Task: estimate the r²SCAN result for Hf$_3$Ni$_2$Ru [P4/mmm, #123].
Answer: conventional cell volume (6 atoms) 97.14 Å³

Task: estimate the SOGGA11 result for BaAgSi$_6$ [P4/mmm, #123].
Answer: unit cell volume (Z = 1) 163.3 Å³

Q: What does TM give for LuSH [P$\bar{6}$m2, #187]?
A: The cell volume (Z = 1) is 41.29 Å³.

Q: What does r²SCAN give for GaAl$_3$O$_6$ [R3, #146]?
A: The cell volume V (hexagonal axes) is 263.1 Å³ and the number of formula units Z is 3.